crystal	space group	system	method	superconducting transition temperature from anisotropic Eliashberg theory in r2SCAN, including any correction for spin-orbit coupling [K]
Zr$_{3}$NbC$_{4}$	R$\bar{3}$m, No. 166	-	anisotropic Eliashberg theory in r²SCAN	5.5
Ti$_{5}$ON$_{4}$	I4/m, No. 87	spin-orbit: if heavy	anisotropic Eliashberg theory in r²SCAN	10.6
Ti2Zn3Al3	P4mm	spin-orbit: if heavy	anisotropic Eliashberg theory in r²SCAN	0.0